Laboratory data

composition, source, conventional cell volume [Å³]
"NaSbF6 (NaSbF6 type, cubic, Fm-3m, Z = 4)", experimental, 548.1
"Zr (α, hP2, P63/mmc, 2 atoms per cell, 298 K)", experimental, 46.56